Calculated properties

formula & symmetry & method & result \\
\hline
Hf2Ni2AlAs & I-42d & r²SCAN+rVV10 & volume of the unit cell (24 atoms) 397.0 Å³ \\
half-Heusler ZrCoSb & F-43m & DFT (PBEsol) & unit cell volume (Z = 4) 218.6 Å³; volume per atom 18.21 Å³ \\
Zn3Pb5Se4Te4 & Cm & DFT (PBEsol) & unit cell volume (32 atoms) 1060 Å³ \\
TaTe2 & P63/mmc & r²SCAN+rVV10 & volume of the conventional unit cell 327.8 Å³; number of formula units Z 4 \\